First-principles data

double perovskite RuLa2LiO6, +1% uniaxial deformation along [100] / PET-OMat-S+D3(BJ) (machine-learned potential) / energy relative to the unstrained cell: 0.487 meV/atom / uniaxial stress, positive in tension: 1.301 GPa
Tl3AsS3 (space group R3m), +1.6% biaxial strain in the (0001) plane, other dimensions held / vdW-DF-cx / energy relative to the unstrained cell: 2.544 meV/atom / mean in-plane stress, positive in tension: 0.916 GPa
BiAlScLiO6 (space group R3), +3% uniaxial deformation along [1-100] / r2SCAN / energy relative to the unstrained cell: 5.558 meV/atom / uniaxial stress, positive in tension: 5.320 GPa
CuRhMg4 (space group I422), applied [110]–[001] shear of +6.75% / PET-OMat-S (machine-learned potential) / energy relative to the unstrained cell: 7.716 meV/atom / shear stress: 2.038 GPa
BiNS2F6 (space group Cmmm), applied [100]–[010] shear of +0.75% / r²SCAN+D3(BJ) / energy relative to the unstrained cell: -0.002 meV/atom / shear stress: 0.013 GPa
MgIr2Sn2 (space group P-3m1), -1.5% biaxial strain in the (11-20) plane / PET-OMat-S (machine-learned potential) / energy relative to the unstrained cell: 6.133 meV/atom / mean in-plane stress, positive in tension: -3.436 GPa
AlNiPt2Co2 (space group C2/m), +1.5% uniaxial deformation along [001] / PET-OMat-S (machine-learned potential) / energy relative to the unstrained cell: 1.738 meV/atom / uniaxial stress, positive in tension: 2.802 GPa
PtSSe (space group C2/m), +2.4% biaxial strain parallel to (100) / optPBE-vdW / energy relative to the unstrained cell: 12.95 meV/atom / mean in-plane stress, positive in tension: 3.806 GPa